1T-iron(II) iodide was studied in PBE, where its unit-cell volume equals 106.3 Å³ and its number of formula units Z equals 1.
Within r²SCAN, Al5Ag5La2 (Pmmm) is found to have a unit-cell volume of 240.0 Å³, a number of formula units Z of 1 and a volume per atom of 20.00 Å³.
BeCs4AsP (R3m) was studied in LDA, where its unit-cell volume (hexagonal axes) equals 790.2 Å³, its number of formula units Z equals 3 and its volume per atom equals 37.63 Å³.
NpHgK2Cl6 (R3) was studied in r2SCAN+rVV10, where its unit-cell volume (hexagonal axes) equals 1061 Å³ and its number of atoms in the cell equals 30.
Ga3Ce5 (I4/mcm) was studied in r²SCAN, where its unit-cell volume equals 845.4 Å³ and its number of formula units Z equals 4.
Within PBEsol, Al6Cu3Pt (P3m1) is found to have a unit-cell volume of 149.6 Å³ and a number of formula units Z of 1.
Within vdW-DF-cx, Zn2PbO3 (Immm) is found to have a unit-cell volume of 152.0 Å³ and a number of atoms in the cell of 12.
PdTiSi (Pnma) was studied in r²SCAN, where its unit-cell volume (Z = 4) equals 176.4 Å³.
InAlN2 (P3m1) was studied in PBEsol, where its unit-cell volume equals 103.0 Å³, its number of formula units Z equals 2 and its volume per atom equals 12.87 Å³.
Within MACE-MPA-0 (machine-learned potential), InCuAgTe3 (Cm) is found to have a unit-cell volume of 381.5 Å³, a number of atoms in the cell of 12 and a volume per atom of 31.80 Å³.
Within HSE06, Sn3Ti2O10 (P21) is found to have a unit-cell volume of 341.1 Å³ and a number of atoms in the cell of 30.
AuGaO2 (R-3m) was studied in HSE06+D3, where its unit-cell volume (hexagonal axes) equals 140.8 Å³ and its number of atoms in the cell equals 12.
Y3La3P2As4 (C2) was studied in SevenNet-0 (machine-learned potential), where its unit-cell volume (24 atoms) equals 637.6 Å³.
Within r²SCAN, PdP2 (palladium diphosphide) (Pnma) is found to have a unit-cell volume of 204.0 Å³ and a number of formula units Z of 4.
Ga5Sb3Se3 (Pmm2) was studied in LDA, where its unit-cell volume equals 295.4 Å³, its number of atoms in the cell equals 11 and its volume per atom equals 26.85 Å³.
Ru4CaP3 (P4/mmm) was studied in r²SCAN, where its unit-cell volume equals 123.0 Å³ and its number of formula units Z equals 1.
Within r²SCAN, Zn4Ni8FeLa (I4/mcm) is found to have a unit-cell volume (Z = 4) of 742.6 Å³ and a volume per atom of 13.26 Å³.
VW (P4/nmm) was studied in r²SCAN, where its unit-cell volume (4 atoms) equals 58.16 Å³ and its volume per atom equals 14.54 Å³.
VW2Se6 (Cm) was studied in r2SCAN+D3(BJ), where its unit-cell volume (18 atoms) equals 363.6 Å³.
Within PET-MAD-S 1.6 (machine-learned potential), Hg2CdTe3 (I-4m2) is found to have a unit-cell volume of 425.0 Å³ and a number of atoms in the cell of 12.
Within HSE06, La2ScAlO6 (I4/m) is found to have a unit-cell volume (Z = 2) of 239.0 Å³ and a volume per atom of 11.95 Å³.
PtNiCo3Fe3 (C2/m) was studied in MACE-MPA-0 (machine-learned potential), where its unit-cell volume (16 atoms) equals 194.2 Å³.
anatase-type ZrO2 (I41/amd) was studied in SevenNet-0 (machine-learned potential), where its unit-cell volume equals 179.0 Å³ and its number of formula units Z equals 4.
Na3TeF (Pm-3m) was studied in LDA, where its unit-cell volume (Z = 1) equals 95.48 Å³ and its volume per atom equals 19.10 Å³.
TiN (titanium nitride) was studied in vdW-DF-C09, where its unit-cell volume equals 75.24 Å³ and its number of formula units Z equals 4.
InAuSb (I4mm) was studied in r²SCAN, where its unit-cell volume (6 atoms) equals 140.0 Å³.
Within r2SCAN+U, FeAgSr2O5 (Ima2) is found to have a unit-cell volume of 522.7 Å³, a number of formula units Z of 4 and a volume per atom of 14.52 Å³.
Within r²SCAN, MgZn4S4Te (R3m) is found to have a unit-cell volume (hexagonal axes) of 656.9 Å³ and a number of atoms in the cell of 30.
PrFeO4 (Cmc21) was studied in r²SCAN, where its unit-cell volume (24 atoms) equals 277.4 Å³ and its volume per atom equals 11.56 Å³.
Zr6N6Te2S (P-31m) was studied in PBEsol, where its unit-cell volume equals 235.6 Å³ and its number of formula units Z equals 1.
MgO2 (magnesium peroxide) (Fm-3m) was studied in PET-OMat-S (machine-learned potential), where its unit-cell volume equals 126.9 Å³ and its number of formula units Z equals 4.
Li2CdSiSe4 (I-42m) was studied in HSE06, where its unit-cell volume equals 382.7 Å³, its number of atoms in the cell equals 16 and its volume per atom equals 23.92 Å³.